Simulation summary

[PBE] ZnCd2Mn3Te6 (P312) (remark: not the ground state): density = 6.473 g/cm³, mean distance to the nearest neighbour = 2.926 Å, lattice constant a = 7.288 Å, lattice constant c = 6.808 Å, mean distance from Cd to its 6 nearest neighbours = 3.004 Å, mean distance from Zn to its 6 nearest neighbours = 3.023 Å
[r²SCAN+U] infinite-layer CaFeO2 (P4/mmm): density = 4.28 g/cm³
[r²SCAN+rVV10] AlI3 (Imm2): density = 4.23 g/cm³, cohesive energy = 2.74 eV/atom; vs lab value: AlI3 (P21/c): density 3.98 g/cm³ (288 to 298 K), cohesive energy 2.46 eV per atom (heats of formation)
[r2SCAN] EuPdGe (Pnma): density = 8.80 g/cm³, cohesive energy = 4.21 eV/atom, states at Fermi level = 0.82 per eV per atom
[PBE] Ca2PdHg (Fm-3m): density = 6.50 g/cm³, energy above competing phases = 47 meV/atom, cohesive energy = 2.50 eV/atom, states at Fermi level = 0.75 per eV per atom
[r2SCAN] WBe2 (Fd-3m): density = 10.76 g/cm³, energy above competing phases = -101 meV/atom, cohesive energy = 5.51 eV/atom, states at Fermi level = 0.10 per eV per atom; vs lab value: WBe2 (P63/mmc): density 10.744 g/cm³ (X-ray density)
[r2SCAN] LuMnRu2 (Fm-3m): density = 11.36 g/cm³, energy above competing phases = 140 meV/atom, cohesive energy = 5.21 eV/atom, states at Fermi level = 0.75 per eV per atom
[r²SCAN+U] K2AlCrF6 (Fm-3m): density = 3.19 g/cm³, energy above competing phases = 183 meV/atom
[r²SCAN+rVV10] Cs4TeBrCl (I4mm): density = 4.01 g/cm³, cohesive energy = 2.96 eV/atom
[r²SCAN+rVV10] Fr2CdPbPo4 (C2): density = 7.40 g/cm³
[r²SCAN+U] Sr2CoSbO6 (I4/mmm): density = 6.05 g/cm³, energy above competing phases = 7 meV/atom
[PBE] Fe2AlO4 spinel (Fd-3m): density = 4.63 g/cm³, energy above competing phases = 110 meV/atom, cohesive energy = 5.42 eV/atom, states at Fermi level = 0.46 per eV per atom
[r2SCAN] CN (Pnnm): density = 3.51 g/cm³, energy above competing phases = 404 meV/atom, cohesive energy = 5.81 eV/atom
[r2SCAN] NaTcO4 (Fd-3m): density = 3.10 g/cm³, cohesive energy = 4.84 eV/atom
[PBE] MnAlF5 (Cmcm): density = 3.33 g/cm³, energy above competing phases = 11 meV/atom, cohesive energy = 4.88 eV/atom; vs lab value: MnAlF5 (Ama2): density 3.52 g/cm³ (pycnometry)
[r²SCAN+rVV10] Cs2AuN3 (P4/mbm): density = 5.30 g/cm³, energy above competing phases = 23 meV/atom, cohesive energy = 3.56 eV/atom
[r2SCAN] Mn7O12 (C2/m): density = 4.63 g/cm³, energy above competing phases = 26 meV/atom, cohesive energy = 5.01 eV/atom
[PBEsol] β-Ge3N4 (P63/m), initial structure: P63: density = 5.176 g/cm³, mean distance to the nearest neighbour = 1.846 Å, lattice constant a = 8.094 Å, lattice constant c = 3.098 Å, shortest distance from Ge to another atom = 1.843 Å; vs lab value: a = 8.028, c = 3.077 Å (β); Ge3N4 (phase not stated): density 5.25 g/cm³ (300 K)
[r2SCAN] Ca2Be2AsP3 (Pm): density = 3.13 g/cm³, energy above competing phases = 50 meV/atom, cohesive energy = 3.94 eV/atom
[PBEsol] Ca2MgC3N6 (C2/m): density = 2.386 g/cm³, mean distance to the nearest neighbour = 1.515 Å, lattice constant a = 6.103 Å, lattice constant b = 10.58 Å, lattice constant c = 5.254 Å, β of the conventional cell = 112.9 °
[r2SCAN] CrRe2O6 (P42/mnm): density = 9.22 g/cm³, cohesive energy = 5.81 eV/atom, states at Fermi level = 0.15 per eV per atom
[r2SCAN] MnFeO3 (P1): density = 5.29 g/cm³, energy above competing phases = 30 meV/atom, cohesive energy = 5.13 eV/atom; vs lab value: MnFeO3 (bixbyite, Ia-3): density 5.032 g/cm³ (X-ray)
[r²SCAN+rVV10] Mg(BF4)2 (P1): density = 2.88 g/cm³, energy above competing phases = 19 meV/atom, cohesive energy = 5.25 eV/atom
[r²SCAN+rVV10] KAg2VS4 (Ama2): density = 3.64 g/cm³, energy above competing phases = 28 meV/atom, cohesive energy = 3.82 eV/atom
[PBE] Nb2IrB2 (P4/mnc), without spin polarization: density = 11.00 g/cm³, cohesive energy = 7.44 eV/atom, states at Fermi level = 0.67 per eV per atom
[r²SCAN+rVV10] hexagonal-diamond Ge: density = 5.34 g/cm³, energy above competing phases = 18 meV/atom, cohesive energy = 4.04 eV/atom; vs lab value: Ge (Fd-3m): cohesive energy 376.6 kJ/mol (enthalpy of atomisation); Ge (diamond cubic, Fd-3m): density 5.323 g/cm³ (293 K)
[PBE] Ti2Fe3Ge2 (R3m): density = 7.18 g/cm³, energy above competing phases = 103 meV/atom, cohesive energy = 5.08 eV/atom, states at Fermi level = 0.81 per eV per atom
[r²SCAN+rVV10] MoO3·2H2O (P21): density = 2.78 g/cm³, energy above competing phases = 17 meV/atom, cohesive energy = 4.42 eV/atom; vs lab value: MoO3(H2O)2 (sidwillite, P21/c): density 3.124 g/cm³
[r2SCAN] hcp Ni (P63/mmc): density = 9.24 g/cm³, energy above competing phases = 47 meV/atom, cohesive energy = 4.61 eV/atom, states at Fermi level = 1.53 per eV per atom; vs lab value: Ni (Fm-3m): cohesive energy 431 kJ/mol; Ni (fcc, Fm-3m): density 8.908 g/cm³
[r2SCAN] MgNiCu4H4 (Cmmm): density = 6.83 g/cm³, cohesive energy = 3.04 eV/atom, states at Fermi level = 0.176 per eV per atom
[r²SCAN+rVV10] ordered K0.75Na0.25H (R-3m): density = 1.51 g/cm³, energy above competing phases = 25 meV/atom, cohesive energy = 1.94 eV/atom
[r²SCAN+U] CaMn3O6 (R3): density = 4.61 g/cm³, energy above competing phases = 51 meV/atom